Calculated properties

rock-salt ScSe in No. 225 by Meep, on r²SCAN -> extinction ratio of the wire-grid polariser at a wavelength of 365 nm 5.2 dB, pass-axis transmittance of the wire grid at 365 nm 82 %
half-Heusler YPdSb, Se<sub>Sb</sub> by DD-RSH-CAM (remark: further charges may be stable) -> (+1/0) defect level above the top of the valence band 0.25 eV, (+1/0) defect level below the bottom of the conduction band 0.03 eV
UTl<sub>3</sub>Cl<sub>7</sub> in P1 by r²SCAN+U -> electron effective mass m* 30.00 m₀
monoclinic Ba<sub>2</sub>NbVS<sub>6</sub> in No. 12 by HSE -> calculated bandgap 1.09 eV
LaTe (100)/YVO<sub>4</sub> (110) interface by r²SCAN+rVV10 (remark: this method failed a lab check: work of separation) -> interface separation energy 1.10 J/m2
Li2ZnSnSe4 in Pc by DFT-LDA -> enthalpy of formation -0.79 eV/atom
tetragonal YFeSb<sub>2</sub> in No. 129 by r²SCAN -> (ρλ)_max (worst transport axis) 87.2 ×10⁻¹⁶ Ω m², spin polarization of the current 34 %
rhombohedral GeC in No. 166 by PBEsol+D3(BJ) -> cell volume per atom 12.1 Å³/atom
orthorhombic Ba<sub>2</sub>CdAs<sub>2</sub> in No. 36 by HSE06 + spin-orbit coupling -> undoped Seebeck coefficient α at 600 K (scattering rate ∝ DOS) -812 μV/K, undoped Seebeck coefficient α at 900 K (scattering rate ∝ DOS) -559 μV/K
SrSnVF6 in P-31c by r²SCAN+U (remark: has imaginary modes; without LO-TO splitting) -> highest optical phonon frequency at Γ 437 1/cm
tetragonal Ca<sub>2</sub>BiI in No. 123, ordered, space group P2/m, 67% unlike pairs by MACE-MPA-0 (machine-learned potential) -> total energy with respect to the R-3m-ordered phase 65.65 meV per atom
orthorhombic NaCa<sub>2</sub>InF<sub>8</sub> in No. 47 by r²SCAN -> ΔE(VB1–VB2) 0.48 eV